[HSE06+D3] orthoferrite SmFeO3: volume of the unit cell (20 atoms) = 227.4 Å³
[PBEsol] Mg2Co4AsP3 (Amm2, #38): volume of the unit cell = 260.1 Å³, number of formula units Z = 2, volume per atom = 13.01 Å³
[r2SCAN] BaHfN2 (P4/nmm): volume of the unit cell (8 atoms) = 143.4 Å³
[PBEsol+D3] t-Se: volume of the unit cell (3 atoms) = 68.74 Å³, volume per atom = 22.91 Å³
[r2SCAN] CuAgCr2Ti2S8 (Imm2, #44): volume of the unit cell = 513.7 Å³, number of formula units Z = 2
[PBEsol] Li3AsSSe3 (Cc, #9): volume of the unit cell = 585.6 Å³, number of formula units Z = 4
[rVV10] SnTi3S8 (C2/m, #12): volume of the unit cell = 496.6 Å³, number of atoms in the cell = 24, volume per atom = 20.69 Å³
[MACE-MPA-0+D3(BJ) (machine-learned potential)] In2HfSiO7 (Cm, #8): volume of the unit cell (22 atoms) = 303.1 Å³, volume per atom = 13.78 Å³